Simulation summary

| Formula | Space group | System | Functional | H2O adsorption energy using the regularized-restored SCAN (r²SCAN) functional [eV] | NH3 adsorption energy using the regularized-restored SCAN (r²SCAN) functional [eV] | Adsorption energy of H2O relative to that of NH3 at the r²SCAN level [eV] |
|---|---|---|---|---|---|---|
| MnNi15Al4 | P4/mmm, no. 123 | (115) slab | r²SCAN | -0.52 | -0.77 | 0.255 |